First-principles data

## PdRb2S2 (space group #71)
r²SCAN+rVV10 results
total magnetic moment per formula unit: 0.00 μ_B